Computed values

r2SCAN shifted to the HSE06 gap + SOC run on K7PbBi2B15O30 in R32 finished: refractive index at long wavelengths = 1.64, electronic permittivity = 2.69, refractive index at 589 nm = 1.67, birefringence at long wavelengths = 0.016, birefringence at 589 nm = 0.018, Abbe number = 33
rMS-RPBEl run on Y2AgGa9 in No. 123 finished: density of states within about 0.4 eV of the Fermi level = 0.306 states/eV per atom
PET-OMAD-S (machine-learned potential) run on GaB2N2P in No. 156 finished: volume = 9.7 Å³ per atom
r²SCAN run on Cm3Si2S8I in No. 15 finished: volume = 23.5 Å³ per atom
HSE12 run on lithium aluminum tetrafluoride (LiAlF4) in No. 65 finished: calculated band gap = 10.83 eV
r²SCAN run on CaHfGeO5 in No. 15 finished: net magnetic moment = 0.00 μB per atom
PET-MAD-S 1.6 (machine-learned potential) run on Nb3Sb in No. 223, +1.2% (110) biaxial strain finished: energy relative to the unstrained cell = 4.753 meV/atom, mean in-plane stress, positive in tension = 3.323 GPa
r²SCAN run on La2NbPt3Si4 in No. 115 finished: resistivity times mean free path along worst axis = 180 ×10⁻¹⁶ Ω m²
r²SCAN run on Sr2Zn2In in C2/c finished: bulk modulus = 36 GPa
r²SCAN run on Ca2GeSiN4 in I-4 finished: volume = 12.5 Å³ per atom
r²SCAN run on cubic Laves phase EuPt2, (111) face, top layer Pt, then Eu finished: work function = 3.60 eV
r²SCAN run on Ca6InO8 in No. 225 finished: field gradient Vzz (Ca) = 1.97 ×10²¹ V/m², field gradient's asymmetry (Ca) = 0.59, quadrupole coupling size (Ca) = 1.94 MHz, highest NQR line (Ca) = 0.400 MHz, field gradient Vzz (In) = 0.00 ×10²¹ V/m²
r2SCAN+rVV10 run on Cs3Y3USe8 in No. 166 finished: nearest neighbours (U–Se) = 2.86 Å, nearest neighbours (Y–Se) = 2.87 Å, nearest neighbours (Cs–Se) = 3.59 Å
HSE run on La2GeSi3 in Imm2 finished: volume = 22.2 Å³ per atom
GGA-PBEsol run on Sc6CuAuIn4 in No. 139, +1.5% (001) biaxial strain finished: lowest optical phonon at the zone centre (negative if imaginary) = -29.12 cm⁻¹
HSE run on NaYMnWO6 in P21 finished: calculated least direct gap = 3.45 eV, calculated band gap with spin-orbit coupling = 3.33 eV
r²SCAN run on NiIr2 in No. 71 finished: mean Bader charge (Ni) = 0.27 e, mean Bader charge (Ir) = -0.14 e
r²SCAN run on NiCr5S8 in No. 10, evaluated at temperature T = 600 K (remark: metallic, and in good metals electrons carry most of the heat; the lattice part leaves out scattering by electrons, so may be too high) finished: lattice thermal conductivity (a) = 2.6 W/(m K), lattice thermal conductivity (b) = 3.2 W/(m K), lattice thermal conductivity (c) = 1.9 W/(m K)
r2SCAN+SOC run on Al4N2PAs in No. 156 finished: formation energy = -0.75 eV per atom
r²SCAN run on Sr2MgRh4Ga3 in No. 115 finished: permittivity at 633 nm (ε1) = -5.6, permittivity at 633 nm (ε2) = 18
RS-DDH run on YbIn2O4 in No. 12 (remark: 4f levels left out) finished: calculated smallest direct gap = 2.191 eV
r²SCAN run on LiPr(SO4)2 in P21/c finished: electron density of states mass = 4.6 m_e, effective density of conduction states at 300 K = 2.5e+20 per cm³, distance to the next conduction band = 0.00 eV, hole mass = 9.7 m_e, hole density of states mass = 6.0 m_e, effective density of valence states at 300 K = 3.7e+20 per cm³
HSE run on KBiScOsO6 in No. 146 finished: volume = 13.2 Å³ per atom
r2SCAN+U run on vanadyl selenite (VO(SeO3)) in No. 14, evaluated at temperature T = 600 K finished: lattice thermal conductivity (a) = 1.5 W/(m K), lattice thermal conductivity (b) = 2.3 W/(m K), lattice thermal conductivity (c) = 2.7 W/(m K)